DFT results

hexagonal Pd4Co5Ni (P-6m2) by GGA-PBEsol (remark: another spin order may be lower) -> net moment per formula unit 10.88 μB